DFT results

At the r²SCAN+rVV10 level, Cl6 K1 Rb1 (P2/m, #10) shows an electron band mass of 2.00 m_e.
According to r2SCAN meta-GGA, the La2 Ni7(10-11) surface (R-3m, #166) (La termination above Ni, La and Ni and, on the other side, Ni termination above La) has a mean surface energy γ of 1.58 J m⁻² and an average tensile surface stress (τ11 + τ22)/2 of 2.7 N/m.
At the r²SCAN+rVV10 level, Ba2 In1 Se5 Tb1 (Cmc21, #36) shows an energy separation between the two highest valence bands of 0.01 eV.
At the HSE06+SOC level, the In0.1875Ga0.8125As/In0.3125Al0.6875P heterojunction, pseudomorphic on GaAs(001) shows a conduction band offset of In0.3125Al0.6875P with respect to In0.1875Ga0.8125As of 0.183 eV, a valence band offset of In0.1875Ga0.8125As with respect to In0.3125Al0.6875P of 0.869 eV, a calculated band gap Eg of In0.1875Ga0.8125As of 1.03 eV and a calculated band gap Eg of In0.3125Al0.6875P of 2.09 eV.
According to HSE06 hybrid DFT, the point defect Al_{Zr} in Ba1 N2 Zr1 (P4/nmm, #129) has a (0/-1) thermodynamic transition level above the valence band edge of 0.65 eV and a (0/-1) thermodynamic transition level below the conduction band edge of 1.42 eV.
According to r²SCAN+rVV10, Ir1 La4 S2 Se1 (P2/m, #10) has a shear modulus G of 35.1 GPa, a Young's modulus of 91.0 GPa, a Poisson's ratio of 0.29, a mass density of 6.93 g/cc, an inverse volume compressibility of 72.5 GPa and a universal anisotropy index A^U of 0.75.
According to HSE06 hybrid DFT, MgMoN2 (P63/mmc) has a calculated VBM–CBM gap of 1.26 eV.
At the r²SCAN+SOC level, CuHg2GaTe4 (I-42m) (remark: The undoped crystal's own electrons and holes change the coefficient by 10 μV/K or more up to 10¹⁹ per cm³ at 300 K, up to 10¹⁹ at 600 K and up to 10²⁰ at 900 K, and the second set's often at heavier doping and lower temperature too. Those values, of which some even have their sign reversed, hang on the gap, and on giving electrons and holes the same relaxation time. r2SCAN usually makes a gap too narrow) shows a Seebeck coefficient Sa of the undoped material at room temperature of -95 uV/K, a Seebeck coefficient Sa of the undoped material at 600 K of -74 uV/K, a Seebeck coefficient Sa of the undoped material at 900 K of -70 uV/K, a Seebeck coefficient along c at zero doping and T = 300 K of -48 uV/K, a Seebeck coefficient along c at zero doping and T = 600 K of -54 uV/K and a Seebeck coefficient along c at zero doping and T = 900 K of -48 uV/K.
At the r²SCAN+rVV10 level, Cr1 Cu1 Mg1 Te3 (C2/m, #12) shows an atomic volume of 24.3 A^3/atom.
At the r²SCAN with HSE06 band edges level, the point defect Al_{Ge} in tetragonal GeO2 (remark: further charges may be stable) shows a luminescence band width at room temperature for capture of an electron by the defect with charge 0 of 0.66 eV.
According to r2SCAN meta-GGA, Eu2 O7 Ti2 (Fd-3m, #227) has a magnetisation μ0M of 1.05 T.
According to MS-PBEl, YRhP (P-62m) has a mean density of states in a window of roughly ±0.2 eV centred on EF of 0.671 states/eV per atom.